Compound, Symmetry, Method, Result
BiNiSm, F-43m, r2SCAN, volume of the unit cell (Z = 4) 278.2 Å³; volume per atom 23.18 Å³
gallium phosphide, -, r²SCAN+rVV10, volume of the unit cell 160.7 Å³; number of atoms in the cell 8
Al₃MnBa, Pm-3m, PET-OMat-S (machine-learned potential), volume of the unit cell (5 atoms) 109.1 Å³
MoW₃Ge, P4/nmm, r2SCAN, volume of the unit cell 155.5 Å³; number of atoms in the cell 10; volume per atom 15.55 Å³